When C18H10CuN4O4 (P-1) is calculated with r2SCAN+rVV10, the hole effective mass along [110] is 5.5 m_e. When MgSbO₂Cl (P2₁/m, monoclinic) is calculated with r2SCAN+rVV10, the hole effective mass along a direction 11° from [101̄] is 0.70 m_e, the hole eff. mass (b direction) is 1.1 m_e and the hole effective mass at 23 degrees from the direction perpendicular to the bc plane is 4.1 m_e. We ran DFT-r2SCAN on Mn₂GaCr₃S₈ (R3̄m, rhombohedral) and found that its m_h (∥ ab) is 1.8 m_e and its hole effective mass along c is 7.5 m_e. When In3UI2Br6 (C2/m) is calculated with r2SCAN+U, the hole effective mass at 11° from the a axis is 25 m_e and the hole eff. mass (b direction) is 29 m_e. When Li₃Rh₂PuS₆ (C2/m, monoclinic) is calculated with DFT-r2SCAN, the hole eff. mass (b direction) is 4.1 m_e, the m*_h,a is 4.9 m_e and the out-of-plane hole effective mass (⊥ ab) is 23 m_e. When Cs2BeGeSe4 (Fddd) is calculated with r2SCAN+rVV10, the m*_h,a is 1.1 m_e and the hole eff. mass (b direction) is 1.3 m_e. When K₂NpPuSe₄ (P2/m, monoclinic) is calculated with r2SCAN+rVV10, the hole eff. mass (b direction) is 0.34 m_e, the hole effective mass at 5° from the a axis is 3.1 m_e and the m* of holes at 5° from the normal to (001) is 21 m_e. We ran r2SCAN+rVV10 on CdIn2Se4 (I-42m) and found that its m_h (∥ ab) is 0.59 m_e and its hole effective mass along c is 0.83 m_e. We ran r2SCAN+rVV10 on pentahydrite (MgSO₄·5H₂O) and found that its hole effective mass at 16° from the a axis is 32 m_e. When Li3HoEr2Te6 (C2/m) is calculated with r2SCAN+rVV10, the m* of holes at 2° from the normal to (001) is 0.45 m_e and the effective hole mass at right angles to that direction is 0.68 m_e. When C₁₄H₁₀Li₂O₆ (P2₁/c, monoclinic) is calculated with r2SCAN+rVV10, the hole eff. mass (b direction) is 2.8 m_e and the hole effective mass along c is 7.3 m_e. We ran r2SCAN+U+rVV10 on K2VI4Br2 (C2/m) and found that its hole eff. mass (b direction) is 0.59 m_e, its hole effective mass along c is 0.73 m_e and its m_h* normal to the bc plane is 7.2 m_e. When C₄H₁₆N₂O₈S₂Zn (C2/m, monoclinic) is calculated with r2SCAN+rVV10, the hole eff. mass (b direction) is 19 m_e and the m*_h,a is 32 m_e. When BaBi₁₅Ti₁₂O₄₈ (P1, triclinic) is calculated with DFT-r2SCAN, the hole effective mass m_h* at 2° from the b* axis is 1.3 m_e and the hole effective mass at 2° from the a axis is 4.1 m_e. We ran r2SCAN+U on RaLa₃Ni₂O₈ (Amm2, orthorhombic) and found that its hole effective mass along c is 0.99 m_e, its hole eff. mass (b direction) is 1.1 m_e and its m*_h,a is 5.8 m_e. We ran DFT-r2SCAN on Ba₂Sn (Pnma, orthorhombic) and found that its hole eff. mass (b direction) is 0.15 m_e, its hole effective mass along c is 0.94 m_e and its m*_h,a is 1.2 m_e. When Sr2BiNiO6 (I4/m) is calculated with r2SCAN+U, the m_h (∥ ab) is 1.6 m_e and the hole effective mass along c is 0.41 m_e. We ran r2SCAN+rVV10 on C₉H₆N₂O (P1̄, triclinic) and found that its hole effective mass along [11̄0] is 3.3 m_e and its hole effective mass along a direction 5° from [110] is 46 m_e. We ran DFT-r2SCAN on CaZnSi2N4 (I-4) and found that its m_h (∥ ab) is 2.8 m_e and its hole effective mass along c is 10 m_e. We ran r2SCAN+U on double perovskite Ca₂CoTeO₆ and found that its hole eff. mass (b direction) is 2.4 m_e, its hole effective mass at 23° from the a axis is 3.1 m_e and its m* of holes at 23° from the normal to (001) is 3.7 m_e. We ran r2SCAN+U on Cu₂FeAlO₄ (P3̄m1, trigonal) and found that its m_h (∥ ab) is 3.9 m_e and its hole effective mass along c is 12 m_e. When Sr3Cu2Sc2O5S2 (I4/mmm) is calculated with DFT-r2SCAN, the m_h (∥ ab) is 1.0 m_e. When AgMn₆(P₃O₁₀)(P₂O₇)₂ (P2₁/m, monoclinic) is calculated with r2SCAN+U, the m* of holes at 5° from the normal to (001) is 1.5 m_e and the hole effective mass at 5° from the a axis is 5.7 m_e. When tetragonal spinel LiZnNbO4 (P4322) is calculated with DFT-r2SCAN, the m_h (∥ ab) is 4.0 m_e and the hole effective mass along c is 1.9 m_e. We ran r2SCAN+rVV10 on LaInTe₂ (Amm2, orthorhombic) and found that its m*_h,a is 0.19 m_e, its hole eff. mass (b direction) is 0.23 m_e and its hole effective mass along c is 3.9 m_e. When Cs₂PdH₂ (Pnnm, orthorhombic) is calculated with r2SCAN+rVV10, the hole eff. mass (b direction) is 2.1 m_e, the m*_h,a is 6.5 m_e and the hole effective mass along c is 6.7 m_e. We ran r2SCAN+rVV10 on CsOsHCl₆ (P1̄, triclinic) and found that its hole effective mass along a direction 17° from [101̄] is 6.3 m_e, its hole effective mass along a direction 12° from [111] is 17 m_e and its hole effective mass along a direction 9° from [011̄] is 30 m_e. When NpPu₄O₁₀ (I4/m, tetragonal) is calculated with DFT-r2SCAN, the m_h (∥ ab) is 49 m_e. We ran r2SCAN+rVV10 on C₇H₇N₅O₃ (P1̄, triclinic) and found that its hole effective mass at 9° from the a axis is 4.6 m_e, its hole effective mass along a direction 10° from [011̄] is 6.8 m_e and its hole effective mass along a direction 11° from [111] is 35 m_e. When Na₂Ge₂Se₅ (Pna2₁, orthorhombic) is calculated with r2SCAN+rVV10, the hole effective mass along c is 1.9 m_e, the hole eff. mass (b direction) is 1.9 m_e and the m*_h,a is 17 m_e. We ran DFT-r2SCAN on Ba₂SmBiO₆ (R3̄, rhombohedral) and found that its m_h (∥ ab) is 3.3 m_e and its hole effective mass along c is 3.2 m_e. We ran DFT-r2SCAN on K₂BiHgO₄ (C2, monoclinic) and found that its m* of holes at 8° from the normal to (001) is 1.7 m_e, its hole effective mass at 8° from the a axis is 10 m_e and its hole eff. mass (b direction) is 11 m_e.